Computed values

Formula & Space group & Method & Remark & Result \\
\hline
tetragonal NiRh₁₈Zn₁₀B₈ & P4/mbm, No. 127 & r²SCAN & - & total magnetic moment 1.81 μB/formula unit \\
hexagonal MgCo₆Ge₆ & P6/mmm, No. 191 & PBE & - & net moment 0.00 μB/formula unit \\
monoclinic PdRh₂Se₄ & C2/m, No. 12 & r²SCAN & - & magnetic moment 0.00 μB/formula unit \\
triclinic Y₈C₃Te₂ & P1̄, No. 2 & r²SCAN & - & total spin moment 0.00 μB/formula unit \\
monoclinic CrP₄ & C2/c, No. 15 & PBEsol & - & magnetic moment per formula unit 0.00 μB \\
hexagonal CsSc₂PaS₄ & P6̄m2, No. 187 & r²SCAN & the magnetic order is undecided & magnetic moment 0.00 μB per formula unit \\
rhombohedral Ni₃MnSe₈ & R3̄m, No. 166 & r2SCAN+rVV10 & - & total magnetic moment 0.00 μB per formula unit \\
tetragonal K₂Li₄SrGe₂₄P₂₄ & P4/m, No. 83 & r²SCAN & - & net moment m per formula unit 0.00 μ_B \\
tetragonal Cs₂MoF₅ & P4/mmm, No. 123 & LDA & - & magnetic moment 0.00 μB per formula unit \\
tetragonal TiMoPt₆ & P4/mmm, No. 123 & BLYP & another spin order may be lower & magnetic moment 1.78 μB per formula unit \\
rhombohedral Y₄C₂Se & R3̄m, No. 166 & rev-vdW-DF2 & - & net moment m per formula unit 0.00 μ_B \\
Fe4SbAs & Imma & N12 & doubtful: it relaxed to a cell whose proportions differ from the given one's by over 8%; another spin order may be lower & total magnetic moment 6.06 μB per formula unit \\
monoclinic Sr₃CaHf₄O₁₂ & Pm, No. 6 & HSE06 & - & total magnetic moment per formula unit 0.00 μB \\
Na3TaO4 & C2/m & r²SCAN & - & total magnetic moment 0.00 μB per formula unit \\
CeAg3Sb2 & P-3m1 & rMS-RPBEl & another spin order may be lower & net moment m per formula unit 1.00 μ_B \\
CsTaSe6 & C2 & r2SCAN+rVV10 & - & magnetic moment 0.00 μB/formula unit \\
HfMoO4(TeO3) & P-3 & r2SCAN+D4 & - & total spin moment 0.00 μB/formula unit \\
Ag2InAlTe4 & I-4 & r2SCAN+rVV10 & - & net moment 0.00 μB/formula unit \\
LiSb(BO3)2 & Pc & r²SCAN & - & magnetic moment 0.00 μB/formula unit \\
orthorhombic SrLaInO₄ & Pca2₁, No. 29 & r²SCAN & - & total spin moment 0.00 μB per formula unit \\
orthorhombic Pd₅Al₃ & Pbam, No. 55 & r²SCAN & - & total magnetic moment 0.00 μB per formula unit \\
CoFe2O4 & Fd-3m & LDA (VWN) & - & magnetic moment 5.00 μB per formula unit \\
hexagonal WRe₂N & P6̄m2, No. 187 & PBEsol & - & net moment m per formula unit 0.00 μ_B \\
Hf2Zr2NbC4N & P63/mmc & r²SCAN & - & net moment 0.00 μB/formula unit \\
tetragonal Mn₃RuPt₁₂ & P4/mmm, No. 123 & r²SCAN & - & magnetic moment 17.93 μB per formula unit \\
monoclinic PrMoO₄Br & C2/m, No. 12 & HSE06 & 4f moments left out & magnetic moment per formula unit 0.00 μB \\
orthorhombic CrNiSi & Cmcm, No. 63 & r²SCAN & - & magnetic moment per formula unit 0.00 μB \\
orthorhombic V₃CrFe₁₀ & Amm2, No. 38 & r²SCAN & doubtful; another spin order may be lower & magnetic moment 20.52 μB per formula unit \\
orthorhombic KLuF₄ & Cmcm, No. 63 & r2SCAN+rVV10 & - & total magnetic moment 0.00 μB/formula unit \\
cubic CoCrO₄ & F4̄3m, No. 216 & r2SCAN+U & - & magnetic moment 3.0 μB per formula unit \\
tetragonal NbMn₃Pd₁₂ & P4/mmm, No. 123 & r²SCAN & the magnetic order is undecided & magnetic moment per formula unit 14.20 μB \\
monoclinic Au₄Sn & C2/m, No. 12 & r2SCAN+rVV10 & - & total magnetic moment 0.00 μB per formula unit \\